Calculated properties

## Fe2Co3Pt3 (P-4m2)
EAM (force field) results
unit-cell volume (Z = 1): 98.91 Å³

## AlB2-type B2Cr
MACE-MPA-0 (machine-learned potential) results
unit-cell volume: 22.56 Å³
number of atoms in the cell: 3

## C2NaNdO6 (Pmc21, orthorhombic)
DFT-PBE results
unit cell volume: 239.0 Å³
number of formula units Z: 2

## GeMg2O6Sn (R3, rhombohedral)
DFT-r2SCAN results
cell volume V (hexagonal axes): 313.6 Å³
number of formula units Z: 3

## CuIr4Pt3 (Fmm2, orthorhombic)
BEEF-vdW results
unit cell volume: 477.0 Å³
number of formula units Z: 4

## Ge3Te (P4/mmm, tetragonal)
MACE-MPA-0 (machine-learned potential) results
unit-cell volume (4 atoms): 93.94 Å³
volume per atom: 23.48 Å³

## Cs3GaO4Zn (P212121, orthorhombic)
DFT-r2SCAN results
cell volume V: 761.8 Å³
number of formula units Z: 4

## LaMgNO (Pmc21, orthorhombic)
DFT-PBEsol results
volume of the unit cell (Z = 2): 128.8 Å³
volume per atom: 16.10 Å³

## As4S30 (P1, triclinic)
r2SCAN+D4 results
unit cell volume: 957.1 Å³
number of atoms in the cell: 34

## AgInZn (P3m1, trigonal)
DFT-r2SCAN results
unit cell volume (3 atoms): 57.11 Å³

## CsNaMnCl6 (P312)
r2SCAN+U+rVV10 results
unit-cell volume: 284.6 Å³
number of formula units Z: 1
volume per atom: 31.62 Å³

## alpha-NiS
DFT-r2SCAN results
unit-cell volume: 56.16 Å³
number of atoms in the cell: 4

## Al2As4MgSi (I-4, tetragonal)
DFT-r2SCAN results
unit cell volume (16 atoms): 370.1 Å³
volume per atom: 23.13 Å³

## fct CoPt
EAM (force field) results
unit cell volume (Z = 1): 25.76 Å³

## C8O4Se2 (Pnnm, orthorhombic)
r2SCAN+D4 results
volume of the conventional unit cell: 415.6 Å³
number of formula units Z: 2

## CoPdSi4 (R-3m, rhombohedral)
HSEsol+SOC results
unit-cell volume (hexagonal axes, 18 atoms): 245.7 Å³
volume per atom: 13.65 Å³

## Ta2CoZn (P4/mmm)
DFT-PBEsol results
volume of the unit cell: 58.35 Å³
number of atoms in the cell: 4

## L12 Rh3Ti
DFT (LDA) results
volume of the conventional unit cell (4 atoms): 53.72 Å³
volume per atom: 13.43 Å³

## O4PTl3 (P63, hexagonal)
DFT-r2SCAN results
unit cell volume: 320.4 Å³
number of formula units Z: 2

## InMnNi2 (Fm-3m, cubic)
optB88-vdW results
unit cell volume (Z = 4): 220.8 Å³

## Ge2Sb2Se2Te3 (Cm, monoclinic)
DFT-PBEsol results
volume of the unit cell: 508.4 Å³
number of atoms in the cell: 18

## Li2NbS6Ta (Pmc21, orthorhombic)
MACE-MPA-0 (machine-learned potential) results
conventional cell volume: 412.0 Å³
number of atoms in the cell: 20
volume per atom: 20.60 Å³

## Ni9SnTi2 (R-3m, rhombohedral)
DFT-r2SCAN results
unit cell volume (hexagonal axes): 424.1 Å³
number of atoms in the cell: 36

## α-MoO3 (Pnma)
rVV10 results
cell volume (16 atoms): 206.7 Å³
volume per atom: 12.92 Å³